First-principles data

## PbCdSnBr6 (P42nm, #102)
r2SCAN+rVV10 results
band centre from the valence band top (filled shells, Sn 5s): -4.86 eV
electrons per atom (filled shells, Sn 5p): 1.4
electrons per atom (filled shells, Br 4p): 5.5
band centre from the valence band top (filled shells, Br 4p): -2.17 eV

## V6ZnAl5 (Immm)
r2SCAN results
elastic constant (C44): 162 GPa
elastic constant (C55): 112 GPa
elastic constant (C66): 65.5 GPa

## RbAg2MnCl6 (P-1, #2)
r2SCAN+U+rVV10 results
hole mass (at 4° from [1−10]): 2.2 m_e
hole mass (at 12° from [11−1]): 19 m_e
hole mass (at 17° from [111]): 46 m_e

## Rb2RhBr2Cl4 (I4/mmm, #139)
r2SCAN+rVV10 results
volume: 27 Å³/atom

## NaYbP2S6 (P-1, #2), (010) surface plane, S termination above P
r2SCAN+rVV10 results
outer atoms move out from slab middle (S): 0.18 Å

## Cs5ClI4 (Immm, #71)
r2SCAN results
formation energy: -2.0 eV/atom

## Ba3Al2UO8 (P-3m1, #164)
r2SCAN+U results
magnetisation: 0.10 T

## Sr6P3N (R-3, #148)
r2SCAN+rVV10 results
field gradient Vzz (P): -1.65 ×10²¹ V/m²
field gradient's asymmetry (P): 0.89